| formula | space group | functional | remark | result |
|---|---|---|---|---|
| CuCd₂As₂O₈ | #2 | B3LYP | other calculations of this phase find no net moment | magnetic moment 1.00 μB/formula unit |
| strontium lutetium oxide Sr₄Lu₆O₁₃ | #12 | r2SCANh | - | total magnetic moment 0.00 μB/formula unit |
| V-Fe-Ni compound V₂FeNi₃ | #123 | DFT (LDA) | another spin order may be lower | net magnetic moment 2.93 μB per formula unit |
| La₃₁YCTe₂₃ | #1 | r2SCAN+rVV10 | - | total magnetic moment per formula unit 0.00 μB |
| chalcopyrite zinc germanium arsenide | - | r2SCAN+rVV10 | - | total magnetic moment per formula unit 0.00 μB |
| Si₄P₃H₇ | #146 | DFT-r2SCAN | - | magnetic moment per formula unit 0.00 μB |
| yttrium technetium carbide Y₂Tc₂C₃ | #12 | DFT-r2SCAN | - | total magnetic moment per formula unit 0.00 μ_B |
| SrMg2Cu9 | P63/mmc | DFT-r2SCAN | - | net moment per formula unit 0.00 μB |